When amorphous Se73Si27 is calculated with r2SCAN+rVV10 (remark: a learned potential made the glass; this method failed its lab check; its conductivities tend to be low), the k_AF (T = 100 K) is 0.109 W/(m·K), the k_AF (T = 150 K) is 0.120 W/(m·K), the k_AF (T = 200 K) is 0.127 W/(m·K), the k_AF (T = 250 K) is 0.132 W/(m·K), the k_AF (T = 400 K) is 0.139 W/(m·K) and the k_AF (T = 500 K) is 0.140 W/(m·K). We ran r2SCAN+rVV10 on Ni2 Sb1 Se3 (R-3m) and found that its plasma frequency ω_p is 4.07 eV, its root-mean-square Fermi velocity is 5.28 ×10⁵ m/s, its product of resistivity and mean free path is 16.8 ×10⁻¹⁶ Ω m², its plasma frequency along the direction where it is lowest is 3.26 eV, its largest principal plasma frequency is 4.42 eV and its ρλ product along the best axis is 14.4 ×10⁻¹⁶ Ω m². We ran r²SCAN on a (1 0 0) slab of Rh1 Sc1 Zn4 (F-43m) (outermost layer Rh, subsurface 2 Zn) and found that its WF is 4.51 eV. When Cu1 La1 O2 (P6_3/mmc) (at 300 K) is calculated with r²SCAN, the single-grain lattice thermal conductivity κ_l (a axis, 100 nm grain) is 5.8 W/(m·K), the intragrain lattice thermal conductivity along b for a grain size of 100 nm is 5.8 W/(m·K) and the intragrain lattice thermal conductivity along c for a grain size of 100 nm is 6.8 W/(m·K). When Ga4 N3 P1 (Cm) is calculated with PET-OMAD-S (machine-learned potential) (remark: without LO-TO splitting), the highest optical phonon frequency at Γ is 590 1/cm. We ran r²SCAN on Cu1 Hf4 P1 (P4/mcc) and found that its heat of formation is -0.57 eV atom⁻¹. We ran MACE-MPA-0 (machine-learned potential) on Ag1 C1 Ni2 Ru1 (P4/mmm) (on the lattice of MgRuNi2C) and found that its isotropic shear modulus μ (Hill approximation) is 73.07 GPa, its E_VRH is 195.8 GPa, its elastic tensor component C11 is 313.6 GPa, its elastic tensor component C12 is 162.0 GPa, its elastic tensor component C13 is 126.2 GPa and its elastic tensor component C33 is 376.9 GPa. We ran PET-MAD, harmonic, on a structure that the potential relaxed and DFT didn't on Al3 B1 Sr1 (P4mm) and found that its frequency of the softest zone-centre optic mode with a machine-learning interatomic potential (negative when imaginary) is 20 1/cm, its ω_max(Γ) (MLIP, no LO-TO splitting) is 1066 1/cm, its lowest vibrational wavenumber among modes that double the unit cell (machine-learned force field, negative when imaginary) is 10 1/cm, its wavenumber of the largest imaginary mode from a machine-learned force field (written as negative, 0 if absent) is 0 1/cm, its highest phonon wavenumber calculated with a machine-learning force field is 1066 1/cm and its average vibrational frequency calculated with a machine-learned force field is 288 1/cm. When Ag1 Au1 Ca2 P2 (P-6m2) is calculated with r²SCAN, the real part ε_1 of the complex permittivity for 633 nm light is 20 and the imaginary part of the dielectric function at 633 nm is 5.3. We ran rev-vdW-DF2 on a Ba dopant on a La site in La1 P1 Pd1 (P6_3/mmc) (1 in 8) (remark: doubtful) and found that its near-Fermi-level density of states (DOS, window half-width ≈ 0.4 eV) is 0.234 states/eV per atom. We ran r²SCAN on Ag2Nb4O11 (R-3c) and found that its hull distance is 8 meV atom⁻¹, its cohesive energy E_c is 6.10 eV atom⁻¹ and its D_calc is 6.15 g/cm^3. When R-3m NaYS2(0001) on Fm-3m PbSe(111) is calculated with r2SCAN+rVV10, the ideal work of separation is 0.864 J m⁻², the shortest interatomic distance across the interface is 2.77 Å and the dipole-induced potential shift at the interface is -2.27 eV. When Bi2 Ca3 Li3 Sb1 (P-62m) is calculated with r2SCAN+rVV10, the hull distance is 11 meV atom⁻¹, the cohesive energy E_c is 3.16 eV atom⁻¹, the D_calc is 4.88 g/cm^3 and the E_form (SOC) is -0.989 eV atom⁻¹. When a Sn dopant on an In site in diindium triselenide (In2Se3) (Imm2) is calculated with r2SCAN+rVV10 with HSE06 band edges (remark: further charges may be stable), the no. of unpaired electrons for defect charge +1 is 0.00 and the no. of unpaired electrons for defect charge 0 is 1. We ran r2SCAN+U+rVV10 shifted to the HSE06 gap on Mo1 O4 Rb3 (Pmn2_1) and found that its RI (long-wavelength limit) is 1.81, its ion-clamped dielectric constant is 3.26, its refractive index at a wavelength of 589 nm is 1.89, its long-wavelength Δn is 0.029, its birefringence (λ = 589 nm) is 0.014 and its direct-transition absorption onset at α = 1 × 10⁴ cm⁻¹ is 2.07 eV. When Al1 Te2 Ti5 (I4/mcm) is calculated with r²SCAN, the K_0 is 123 GPa. When GdCmS3 (Pnma) is calculated with r²SCAN, the S 3p electron count per atom (filled states) is 4.6 and the occupied S 3p band centre relative to the VBM is -2.17 eV. We ran r2SCAN+rVV10 on InGa3Se4 (P63mc) (remark: without LO-TO splitting) and found that its highest optical phonon frequency at Γ is 303 1/cm. We ran r2SCAN+rVV10 on Na2LiSb (P63/mmc) and found that its elastic stiffness constant C11 is 57.6 GPa, its elastic stiffness constant C12 is 11.8 GPa, its elastic stiffness constant C13 is 7.5 GPa, its elastic stiffness constant C33 is 53.7 GPa and its elastic stiffness constant C44 is 14.6 GPa. We ran r2SCAN+rVV10 on Br1 Cl5 Rb2 Sn1 (I4mm) and found that its Rb 4p electron count per atom (filled states) is 6.0, its occupied Rb 4p band centre relative to the VBM is -8.79 eV, its Sn 5s electron count per atom (filled states) is 1.1, its occupied Sn 5s band centre relative to the VBM is -7.75 eV, its Sn 5p electron count per atom (filled states) is 1.8 and its Br 4p electron count per atom (filled states) is 5.4. When a (11-20) slab of Ir3 Si2 (P-3m1) (4.0 Å film) is calculated with LDA (remark: doubtful: it includes the strain energy of another functional's geometry), the specific surface energy is 2.94 J m⁻². When a (1 0 -1) slab of Sb1 Sc6 Se5 (C2/m) is calculated with r²SCAN, the specific surface energy is 0.45 J m⁻². When AgGaTe2 (R3m) is calculated with r²SCAN, the a is 4.477 Å, the c lattice constant is 21.66 Å, the D_calc is 5.735 g/cm^3, the ⟨d_NN⟩ is 2.646 Å and the shortest nearest-neighbor distance is 2.542 Å. Measurements on AgGaTe2 (chalcopyrite, I-42d) find a density of 6.05 g/cm³ (X-ray). When C4H14Cl2N2 (P2_1/c) is calculated with r2SCAN+rVV10 shifted to the HSE06 gap, the RI (long-wavelength limit) is 1.61, the ion-clamped dielectric constant is 2.60, the refractive index at a wavelength of 589 nm is 1.63, the long-wavelength Δn is 0.014, the birefringence (λ = 589 nm) is 0.015 and the Abbe number (ν_d) is 57. We ran PBEsol on copper chromium diselenide (CuCrSe2) (R3m) and found that its net spin moment is 0.75 μB/atom. When Co1 In1 Sn1 (P4/mbm) (1 + 1 superlattice) is calculated with r²SCAN, the θ_D from elastic constants is 307.9 K. We ran r²SCAN on Fe1 Ni2 Zn1 (Cmmm) and found that its reflectivity at 450 nm is 60 %, its reflectivity at 550 nm is 56 %, its reflectivity at 633 nm is 54 % and its reflectivity at 650 nm is 54 %. When H2 I1 Li1 S1 (Pmma) is calculated with HSE06, the theoretical minimum direct energy gap is 4.97 eV, the bandgap calculated with spin–orbit coupling (SOC) is 4.49 eV and the theoretical smallest direct gap including spin–orbit coupling (SOC) is 4.65 eV. We ran r²SCAN on Mn4 Pd7 Pt1 (P-1) and found that its electronic density of states at the Fermi level N(E_F) is 0.41 per eV per atom. We ran r2SCAN+rVV10 on Ge1 In2 Te1 (I-42d) and found that its atomic volume is 32.2 Å3/atom. We ran GFN1-xTB (tight binding) on In3 N4 Ti1 (Pm) and found that its lowest optical phonon frequency at Γ (imaginary shown as negative) is 68.30 1/cm. We ran r2SCAN+rVV10 on orthorhombic NiGe (001) on top of hexagonal GaN (11-20) and found that its shortest interatomic distance across the interface is 1.90 Å and its dipole-induced potential shift at the interface is -0.15 eV.